DFT results

## β-gallium oxide, Fe_Ga-Cl_O
hybrid DFT (HSE06) results
net spin moment (charge +1): 5 μB
net spin moment (charge 0): 4 μB

## 4H-silicon carbide, Oᵢ defect
hybrid DFT (HSE06) results
net spin moment (charge +1): 1 μB
net spin moment (charge 0): 0 μB
net spin moment (charge -2): 0 μB

## polar orthorhombic hafnium oxide (space group No. 29), Y_Hf-Si_Hf
hybrid DFT (HSE06) results
remark: the host may rearrange around Si_Hf–Y_Hf(+2); another spin is within 0.1 eV
net spin moment (charge +2): 3 μB

## α-quartz germanium dioxide (space group No. 152), Va_O-N_O
hybrid DFT (HSE06) results
remark: N_O–v_O(-1) has rearranged away from the named sites
net spin moment (charge -1): 0 μB